La6FeTe2 (space group P-62m, No. 189) | r2SCAN+rVV10 | Te 5s orbital occupancy per atom: 1.6 | tellurium 5s band centre (filled states only, Fermi level at zero): -12.05 eV | Te 5p orbital occupancy per atom: 4.3 | tellurium 5p band centre (filled states only, Fermi level at zero): -3.94 eV
ordered Mg0.5Hg0.5S (space group P3m1, No. 156), mercury self-interstitial | r2SCAN with HSE06 band edges (remark: further charges may be stable) | charge-state transition level (0/+2) referenced to the VBM: 1.41 eV | charge-state transition level (0/+2) under the CBM: 0.31 eV
La12Ir5OsO36 (space group P-1, No. 2) | DFT (r2SCAN) | largest atom-resolved magnetic moment: 1.11 μB | magnetisation μ0M: 0.01 T | energetic preference for ferromagnetism over the lowest-lying alternative ordering: -22 meV per magnetic atom
SrAlO(BO3) (space group Pccn, No. 56), neutral boron monovacancy, B-rich limit | DFT (r2SCAN) | defect formation enthalpy ΔHf: 8.83 eV
B2AsP (space group I-42d, No. 122), T = 300 K | DFT (r2SCAN) | frequency at which the normalised accumulated lattice thermal conductivity reaches 50%: 132 cm^-1 | frequency at which the normalised accumulated lattice thermal conductivity reaches 90%: 199 cm^-1
Y3Ir2 (space group P-3m1, No. 164) | DFT (r2SCAN) | unscreened Drude plasma frequency ħω_p: 4.12 eV | minimum unscreened plasma energy over polarizations: 3.63 eV | lowest plasmon energy: 10.99 eV | solar absorptivity of the opaque material: 48 % | visible light transmittance of a 10 nm film: 23 % | hyperbolic spectral bandwidth Δ(ħω): 0.00 eV
Sc2Fe5ZnB2 (space group P4/mbm, No. 127) | r2SCAN + SOC | μ₀M_spin: 0.81 T
barium orthogermanate (Ba2GeO4) (space group P21/c, No. 14), iron on the germanium site | hybrid DFT (HSE06) | charge-state transition level (-2/-1) referenced to the VBM: 5.10 eV | charge-state transition level (-2/-1) under the CBM: 0.72 eV
NiIrSi2 (space group Pmm2, No. 25) | DFT (r2SCAN) | Fermi-level DOS projected onto Ni 3d orbitals (per eV per Ni atom): 0.26 | Fermi-level DOS projected onto Ir 5d orbitals (per eV per Ir atom): 0.42 | Fermi-level DOS projected onto Si 3p orbitals (per eV per Si atom): 0.16
BaCl2(001)/BaZnOS(011) stack | r2SCAN+rVV10 with HSE06 band edges | VBO (BaCl2 − BaZnOS): -2.09 eV | CBO (BaCl2 − BaZnOS): 0.781 eV
AgCuIn2S4 (space group I-42m, No. 121) | DFT (r2SCAN) | Frohlich constant for electrons: 0.196 | electron polaron binding energy Ep: 6.6 meV | polaron mass for electrons: 0.090 m_0 | Fröhlich α (holes): 0.539 | h⁺ polaron binding energy: 18 meV | average LO phonon energy: 33 meV
non-crystalline Ge–Sb–Se (44 at.% Ge, 19 at.% Sb and 37 at.% Se) | r2SCAN+rVV10 (remark: a learned potential made the glass) | mass density: 5.189 g/cm^3 | Young's modulus of elasticity: 36.094 GPa | average number of nearest neighbors per atom: 3.117 | mean bond distance: 2.556 Å | formation energy: -0.037 eV/atom
Zn3Si5P6 (space group R3, No. 146) | LAK | G: 63 GPa | Young's modulus of elasticity: 153 GPa
Ca3PbH2 (space group Cmcm, No. 63) | HSE06 + SOC | intrinsic σ/τ at 300 K: 0.0085 ×10¹⁸ per Ω m s | intrinsic σ/τ at 600 K: 0.27 ×10¹⁸ per Ω m s | intrinsic σ/τ at 900 K: 1.2 ×10¹⁸ per Ω m s
dicobalt carbide (Co2C) (space group Pnnm, No. 58) | DFT (r2SCAN) | G: 115 GPa | Young's modulus of elasticity: 298 GPa | negative ratio of transverse to axial strain: 0.30 | ρ: 7.98 g/cm^3 | bulk modulus: 245 GPa | elastic anisotropy index Aᵁ: 0.27; vs experiment: density = 7.76 g/cm³
HgIn4Te2Se (space group P2/m, No. 10) | r2SCAN+rVV10 | V/N: 27.6 A^3/atom